Computed values

r2SCAN+rVV10 run on C10H14Br2Ru (P-1) finished: average partial charge on ruthenium by Bader partitioning = 0.85 e, average partial charge on carbon by Bader partitioning = -0.05 e, average partial charge on hydrogen by Bader partitioning = 0.05 e, average partial charge on bromine by Bader partitioning = -0.51 e
r2SCAN+U shifted to the HSE06 gap run on FePO4 (I-4) finished: long-wavelength refractive index = 1.61, high-frequency dielectric constant ε∞ = 2.59, refractive index at 589 nm = 1.64, Δn (long-wavelength limit) = 0.002, birefringence at 589 nm = 0.002, reciprocal dispersive power = 23; vs experimental value: FePO4 (heterosite, Pnma): refractive index 1.91 (at 589 nm, greatest principal value, natural mineral, may contain Mn)